DFT results

Task: estimate the r2SCAN result for TiNi₅Al₂ in Cmmm, #65.
Answer: cell volume (16 atoms) 188.0 Å³

Q: What does r2SCAN give for NiPd₂Te₂ in Ibam, #72?
A: The unit cell volume (Z = 4) is 373.6 Å³ and the volume per atom is 18.68 Å³.

Q: What does r2SCAN give for Li₂ZrS₃ in C2/c, #15?
A: The volume of the unit cell is 428.4 Å³ and the number of formula units Z is 4.

Task: estimate the PBEsol result for BaCd₂Sb₂ in P-3m1, #164.
Answer: cell volume (Z = 1) 156.5 Å³

Task: estimate the r2SCAN result for GdAl in Cmcm, #63.
Answer: unit-cell volume (Z = 8) 382.7 Å³

Q: What does r2SCAN give for Ti₃WC₄ in Pm-3m, #221?
A: The volume of the unit cell (Z = 1) is 80.80 Å³ and the volume per atom is 10.10 Å³.

Q: What does rev-vdW-DF2 give for cinnabar HgTe in P3₁21, #152?
A: The unit-cell volume is 187.7 Å³ and the number of atoms in the cell is 6.

Task: estimate the r²SCAN+rVV10 result for Sr₃BiO₃I₃ in P2₁/m, #11.
Answer: volume of the unit cell 582.0 Å³ and number of atoms in the cell 20

Task: estimate the MS2 result for akimotoite (MgSiO3) in R-3.
Answer: volume of the conventional unit cell (hexagonal axes) 262.5 Å³ and number of atoms in the cell 30

Task: estimate the PBEsol result for RbCdInBr₆ in P312, #149.
Answer: volume of the conventional unit cell (9 atoms) 324.9 Å³

Q: What does PBE give for Rb₅Hg₃ in P3m1, #156?
A: The unit cell volume is 505.7 Å³ and the number of atoms in the cell is 8.

Task: estimate the PBE result for CdZnIn4O8 in F-43m.
Answer: volume of the unit cell 778.8 Å³ and number of atoms in the cell 56

Q: What does PET-MAD-S 1.6 (machine-learned potential) give for hexagonal Na3Sb in P63/mmc?
A: The unit cell volume is 232.3 Å³ and the number of formula units Z is 2.

Q: What does r2SCAN give for LuCoB₂ in Pnma, #62?
A: The unit cell volume (Z = 4) is 172.2 Å³.

Q: What does r²SCAN+rVV10 give for AlPO₄ in P4₂/m, #84?
A: The unit cell volume is 285.4 Å³, the number of atoms in the cell is 24 and the volume per atom is 11.89 Å³.

Q: What does rVV10 give for TiClBr₃ in Cc, #9?
A: The cell volume (Z = 4) is 569.8 Å³ and the volume per atom is 28.49 Å³.

Task: estimate the r2SCAN result for Zr5TaAl3C3 in Cm.
Answer: unit-cell volume 401.7 Å³ and number of formula units Z 2

Q: What does r²SCAN+rVV10 give for Li4BN2(N3) in P4/mmm?
A: The volume of the unit cell is 121.8 Å³ and the number of atoms in the cell is 10.

Q: What does LDA give for Mo in Im-3m?
A: The volume of the conventional unit cell (2 atoms) is 30.12 Å³.

Q: What does PET-OMat-S (machine-learned potential) give for RhPd₂In₆ in P-3m1, #164?
A: The unit cell volume (Z = 1) is 201.3 Å³ and the volume per atom is 22.37 Å³.

Task: estimate the r2SCAN result for BaHgSn in P6₃/mmc, #194.
Answer: unit cell volume 205.4 Å³ and number of atoms in the cell 6

Task: estimate the r2SCAN result for Ca4GeSe5 in I4.
Answer: volume of the conventional unit cell (Z = 2) 516.9 Å³

Task: estimate the PBE result for BeHgS2 in P-4m2.
Answer: unit cell volume 79.44 Å³, number of formula units Z 1 and volume per atom 19.86 Å³

Q: What does PET-OMat-S (machine-learned potential) give for Na₃Sr₂CaSb₂Bi in Amm2, #38?
A: The unit cell volume (Z = 2) is 573.7 Å³.

Task: estimate the r2SCAN result for TaV2C2 in R-3m.
Answer: volume of the unit cell (hexagonal axes) 166.5 Å³ and number of atoms in the cell 15

Task: estimate the r2SCAN result for W₇Co₆ in R-3m, #166.
Answer: unit cell volume (hexagonal axes, Z = 3) 507.0 Å³

Task: estimate the PBEsol result for MnCo₃ in R-3m, #166.
Answer: volume of the conventional unit cell (hexagonal axes) 132.1 Å³, number of atoms in the cell 12 and volume per atom 11.01 Å³

Task: estimate the SevenNet-0 (machine-learned potential) result for Sr2InNbO6 in Fm-3m.
Answer: conventional cell volume 568.3 Å³, number of formula units Z 4 and volume per atom 14.21 Å³

Task: estimate the mBEEF result for B1 ZrC.
Answer: cell volume V (8 atoms) 103.5 Å³

Task: estimate the r2SCAN result for BaLaGa₃O₇ in Cmm2, #35.
Answer: volume of the unit cell (Z = 4) 722.9 Å³

Task: estimate the PBEsol result for Pr₂PdO₄ in I4/mmm, #139 (remark: doubtful: the cells may be in different spin or electronic states, so their differences needn't come from the stated change).
Answer: unit cell volume 183.4 Å³ and number of atoms in the cell 14

Q: What does LDA give for Sc₄As₃Te in Cmmm, #65?
A: The cell volume V is 325.7 Å³ and the number of formula units Z is 2.